LiCo5Al6 (Cmmm, no. 65) | r2SCAN | μ_0M_s: 0.062 T | spin polarization P at the Fermi energy: 22 %
Bi3ScS6 (R-3, no. 148) | HSE06 + SOC | intrinsic Seebeck coefficient at 900 K: 88 μV/K
CoGeTe3 (R-3, no. 148) | r²SCAN+rVV10 | max. phonon frequency: 277 cm-1 | first moment of the normalized phonon density of states: 150 cm-1 | Debye temperature θ_D from the average phonon frequency: 288 K | maximum phonon gap: 67 cm-1 | zero-point vibrational energy: 27.9 meV/atom | mass-specific isochoric heat capacity at 298 K: 0.230 kJ/(kg K)
B2 NiZn | r2SCAN | bulk modulus: 170 GPa
Na2Ni2PtO6 (C2/m, no. 12) | r²SCAN+U | hull distance: 8 meV/atom | mass per unit volume: 6.10 g/cm3 | ΔH_f (incl. SOC): -1.238 eV/atom
hexagonal ZrP (P63/mmc), dilute Mn solute | r2SCAN (remark: it replaces Zr; with a chemical potential of -2.98 eV for the replaced atom) | solution energy relative to the elemental solute: -0.51 eV
LaYV2O8 (I-4m2, no. 119) | HSE06+BSE (remark: doubtful) | binding energy E_bind of the lowest momentum-direct exciton: 1.115 eV | excitation energy of the lowest-lying bright excitonic state: 3.892 eV | refractive index at 589 nm including excitonic effects: 2.120
WSiO5 (C2/c, no. 15) | r2SCAN | elastic constant C11: 315 GPa | elastic constant C12: 72.1 GPa | elastic constant C13: 125 GPa | elastic constant C22: 61.0 GPa | elastic constant C23: 14.9 GPa | elastic constant C33: 285 GPa